{"formula": "stannite-type Cu₂ZnSiTe₄", "case": "external pressure of 6 GPa", "lab value": "Cu2ZnSiTe4 (tetragonal, I-42m) at ambient pressure: band gap 1.47 eV", "xc": "HSE06", "theoretical band gap [eV]": 1.23}
{"formula": "triclinic C₁₃H₁₄N₂O₆S", "sg": "P1̄", "xc": "HSE06", "theoretical band gap [eV]": 4.35}
{"formula": "tetragonal MgLiCuSnS₄", "sg": "I4̄", "case": "biaxial ε∥ = +3%, (001) plane", "xc": "RS-DDH+SOC", "theoretical band gap [eV]": 2.33}
{"formula": "C15H14CuIN6O2", "sg": "P-1", "xc": "r²SCAN+rVV10", "theoretical band gap [eV]": 1.48}